First-principles data

* AsGaSSe3 [P1], in the GaPSSe3 lattice: DFT (PBEsol) (remark: doubtful) mean electronic relative permittivity 9.433, long-wavelength refractive index (mean over directions) 3.071
* Ta2O5 (tantalum pentoxide) [Cmmm], +4.5% shear, axes [001] and [100]: DFT (PBEsol) mean electronic relative permittivity 5.529, long-wavelength refractive index (mean over directions) 2.351; vs observed: unstrained Ta2O5 (phase not stated): electronic permittivity 4.84 (from refractive index squared), refractive index 2.28 (at 400 nm)
* HfSi2GeO8 [Cmm2]: DFT (PBEsol) mean electronic relative permittivity 4.178, long-wavelength refractive index (mean over directions) 2.044
* STeTl [P1]: DFT (PBEsol) (remark: doubtful) mean electronic relative permittivity 18.89, long-wavelength refractive index (mean over directions) 4.346
* ClFK [I4/mmm]: r2SCAN meta-GGA mean electronic relative permittivity 2.505, long-wavelength refractive index (mean over directions) 1.583, birefringence (extraordinary less ordinary index) 0.425
* BaMg3Se4 [Pm-3m]: DFT (PBEsol) (remark: doubtful) mean electronic relative permittivity 7.574, long-wavelength refractive index (mean over directions) 2.752
* Ba2GaInO5 [Ima2]: r2SCAN meta-GGA (remark: doubtful) mean electronic relative permittivity 3.960, long-wavelength refractive index (mean over directions) 1.990
* Al4Ge3P4Si [Cm], -1% isotropic strain within the (001) plane: DFT (PBEsol) (remark: doubtful) mean electronic relative permittivity 11.06, long-wavelength refractive index (mean over directions) 3.325
* HgPbS4Zn2 [I-42m]: DFT (PBEsol) mean electronic relative permittivity 7.656, long-wavelength refractive index (mean over directions) 2.767
* InNbO4 (indium niobate) [P2/c]: r2SCAN meta-GGA mean electronic relative permittivity 4.836, long-wavelength refractive index (mean over directions) 2.199
* Sr4Sb2O [I4mm], +2.4% biaxial strain in the (001) plane: r2SCAN meta-GGA (remark: doubtful: two programs disagree under PBEsol) mean electronic relative permittivity 7.133, long-wavelength refractive index (mean over directions) 2.671
* Rb2ScInI4Br2 [P-1]: DFT (PBEsol) mean electronic relative permittivity 4.585, long-wavelength refractive index (mean over directions) 2.141
* Na3NbSe4 [I-43m]: DFT (PBEsol) (remark: doubtful) mean electronic relative permittivity 6.833, long-wavelength refractive index (mean over directions) 2.614
* double perovskite Ba2O6SbSc: r2SCAN+D3(BJ) mean electronic relative permittivity 4.196, long-wavelength refractive index (mean over directions) 2.048, birefringence (extraordinary less ordinary index) 0.000
* BaCu2S2 [I4_1/amd], (001) plane strained biaxially by -3%, remaining dimensions unchanged: DFT (PBEsol) (remark: doubtful) mean electronic relative permittivity 6.696, long-wavelength refractive index (mean over directions) 2.588
* Ac2O2Se [P-3m1]: DFT (PBEsol) mean electronic relative permittivity 5.291, long-wavelength refractive index (mean over directions) 2.300, birefringence (extraordinary less ordinary index) 0.019
* Li3NbS3Te [R3m]: DFT-LDA mean electronic relative permittivity 3.579, long-wavelength refractive index (mean over directions) 1.892, birefringence (extraordinary less ordinary index) 0.101
* K3Rb2AuO2Te [P-4m2]: DFT (PBEsol) mean electronic relative permittivity 3.437, long-wavelength refractive index (mean over directions) 1.854
* Cs2O3Sn2 [R-3m]: DFT-LDA (remark: doubtful) mean electronic relative permittivity 5.386, long-wavelength refractive index (mean over directions) 2.321
* KNaO6Ta2 [Amm2], at 2.5 GPa: DFT (PBEsol) mean electronic relative permittivity 5.384, long-wavelength refractive index (mean over directions) 2.320
* BaPbC4N4S4 [C2]: r2SCAN meta-GGA mean electronic relative permittivity 3.955, long-wavelength refractive index (mean over directions) 1.989